Q: What does GGA-PBE give for In2Co2AgAu (P-6m2, #187) (remark: not the ground state)?
A: The magnetic moment per formula unit is 2.69 μB.

Q: What does BEEF-vdW give for C14 Be2V?
A: The net moment is 0.00 μB/formula unit.